Calculations on CrLiN₂ (#122) (j: 0.2, double counting: following, bands: r2scan, kelvin: 600) with r2SCAN+DMFT at 600 K with J = 0.2 eV, paramagnetic yield an E_g (DMFT, paramagnetic) of 0.0 eV, an effective mass enhancement from dynamical mean-field theory of 1.26, a DMFT electronic specific heat coefficient per formula unit of 8.2 mJ/(mol K²), a max. long-lived local moment m_z (DMFT, PM phase) of 0.26 μ_B and a highest DMFT-calculated instantaneous local moment along the quantization axis of 1.66 μ_B.